Simulation summary

CuInSe2 with 30% CuGaSe2, doped with 10^17 cm⁻³ Zn, grown at 600 °C with anion share 1 and copper share 1 was studied in HSE (33% exact exchange) defect energies with mass action, where its solute supersaturation Δμ equals -0.710 eV.
MoSe2, doped with 10^15.8 cm⁻³ Ti, grown at 1100 °C with anion share 0.7 was studied in VASP (PBEsol with hybrid band edges), where its solute supersaturation Δμ equals -1.12 eV.